{"formula": "C2H8Cl2MnN4O2", "sg": "Iba2, #45", "xc": "r2SCAN+rVV10", "constant-volume heat capacity (Cv, 50 K) [J/(mol K)]": 61, "constant-volume heat capacity (Cv, 100 K) [J/(mol K)]": 124, "constant-volume heat capacity (Cv, 200 K) [J/(mol K)]": 192, "constant-volume heat capacity (Cv, 298 K) [J/(mol K)]": 238, "constant-volume heat capacity (Cv, 600 K) [J/(mol K)]": 323, "constant-volume heat capacity (Cv, 1000 K) [J/(mol K)]": 378}
{"formula": "YCuZnP2", "sg": "P3m1", "xc": "r2SCAN meta-GGA", "constant-volume heat capacity (Cv, 50 K) [J/(mol K)]": 32.0, "constant-volume heat capacity (Cv, 100 K) [J/(mol K)]": 71.0, "constant-volume heat capacity (Cv, 200 K) [J/(mol K)]": 104.0, "constant-volume heat capacity (Cv, 298 K) [J/(mol K)]": 114.5, "constant-volume heat capacity (Cv, 600 K) [J/(mol K)]": 122.0, "constant-volume heat capacity (Cv, 1000 K) [J/(mol K)]": 123.5}
{"formula": "alpha-Gd2NCl3", "xc": "r2SCAN meta-GGA", "S_vib at 50 K [J/(mol K)]": 24.0, "S_vib at 100 K [J/(mol K)]": 71.4, "S_vib at 200 K [J/(mol K)]": 145.8, "S_vib at 298 K [J/(mol K)]": 197.4, "S_vib at 600 K [J/(mol K)]": 296.4, "S_vib at 1000 K [J/(mol K)]": 371.4}
{"formula": "Tm3Ru2Ge3", "sg": "Cmcm, #63", "xc": "r2SCAN meta-GGA", "energy above the hull (EAH) [meV/atom]": 0.0, "D(EF) [per eV per atom]": 0.35, "Sommerfeld constant without mass enhancement [mJ/(mol K²)]": 6.56, "density [g/cm³]": 9.99}
{"formula": "ScZrPTe", "sg": "R3m, #160", "xc": "r2SCAN meta-GGA", "energy above the hull (EAH) [meV/atom]": 68, "cohesive energy [eV atom⁻¹]": 5.27, "D(EF) [per eV per atom]": 0.18, "Sommerfeld constant without mass enhancement [mJ/(mol K²)]": 1.68, "density [g/cm³]": 5.64, "SOC-corrected formation energy [eV atom⁻¹]": -1.423}
{"formula": "ZrTi2PdN", "sg": "P4/mmm, #123", "xc": "r2SCAN meta-GGA", "energy above the hull (EAH) [meV/atom]": 75, "cohesive energy [eV atom⁻¹]": 5.86, "D(EF) [per eV per atom]": 0.60, "Sommerfeld constant without mass enhancement [mJ/(mol K²)]": 7.05, "density [g/cm³]": 6.84}
{"formula": "Ti6VGa5", "sg": "P2/m, #10", "xc": "r2SCAN meta-GGA", "energy above the hull (EAH) [meV/atom]": 48, "cohesive energy [eV atom⁻¹]": 4.37, "D(EF) [per eV per atom]": 0.52, "Sommerfeld constant without mass enhancement [mJ/(mol K²)]": 14.6, "density [g/cm³]": 6.08}
{"formula": "MgCo3Al2", "sg": "P4/mmm, #123", "case": "(1 1 0) facet, 8.1 Å film", "xc": "PBEsol+DMFT", "electronic heat capacity coefficient [mJ/(mol K²)]": 41.544}
{"formula": "amorphous arsenic-tellurium-selenium (26 at.% As, 28 at.% Te and 46 at.% Se)", "xc": "r2SCAN+rVV10", "remark": "a learned potential made the glass", "vibrational entropy at room temperature [k_B per atom]": 5.42, "vibrational zero-point energy [meV/atom]": 22.8}
{"formula": "barium calcium tungsten oxide (Ba2CaWO6)", "sg": "I4/m, #87", "xc": "r2SCAN meta-GGA", "S_vib at 50 K [J/(mol K)]": 28, "S_vib at 100 K [J/(mol K)]": 84, "S_vib at 200 K [J/(mol K)]": 181, "S_vib at 298 K [J/(mol K)]": 257, "S_vib at 600 K [J/(mol K)]": 412, "S_vib at 1000 K [J/(mol K)]": 535}
{"formula": "AgTi4Se8", "sg": "F-43m, #216", "xc": "r2SCAN meta-GGA", "energy above the hull (EAH) [meV/atom]": 47, "cohesive energy [eV atom⁻¹]": 4.37, "D(EF) [per eV per atom]": 0.22, "Sommerfeld constant without mass enhancement [mJ/(mol K²)]": 6.8, "density [g/cm³]": 5.14}
{"formula": "ZrCo5Al2", "sg": "R-3m, #166", "case": "on the lattice of VCo5Al2", "xc": "PBEsol+DMFT", "electronic heat capacity coefficient [mJ/(mol K²)]": 110.08}
{"formula": "TlTaWO6", "sg": "Ima2", "xc": "r2SCAN meta-GGA", "constant-volume heat capacity (Cv, 50 K) [J/(mol K)]": 46.8, "constant-volume heat capacity (Cv, 100 K) [J/(mol K)]": 86.4, "constant-volume heat capacity (Cv, 200 K) [J/(mol K)]": 142.2, "constant-volume heat capacity (Cv, 298 K) [J/(mol K)]": 172.8, "constant-volume heat capacity (Cv, 600 K) [J/(mol K)]": 207.0, "constant-volume heat capacity (Cv, 1000 K) [J/(mol K)]": 217.8}
{"formula": "Ba4YMg5", "sg": "P4/mmm", "xc": "r2SCAN meta-GGA", "energy above the hull (EAH) [meV/atom]": 41, "cohesive energy [eV atom⁻¹]": 2.12, "D(EF) [per eV per atom]": 0.80, "Sommerfeld constant without mass enhancement [mJ/(mol K²)]": 18.8, "density [g/cm³]": 3.28}
{"formula": "Mg4Ag3", "sg": "R-3", "xc": "r2SCAN meta-GGA", "energy above the hull (EAH) [meV/atom]": 6, "cohesive energy [eV atom⁻¹]": 2.39, "D(EF) [per eV per atom]": 0.28, "Sommerfeld constant without mass enhancement [mJ/(mol K²)]": 4.62, "density [g/cm³]": 5.40}
{"formula": "CoGa2Se4", "sg": "P-3m1, #164", "xc": "r2SCAN+rVV10", "energy above the hull (EAH) [meV/atom]": 31, "cohesive energy [eV atom⁻¹]": 3.68, "D(EF) [per eV per atom]": 0.17, "Sommerfeld constant without mass enhancement [mJ/(mol K²)]": 2.73, "density [g/cm³]": 5.52}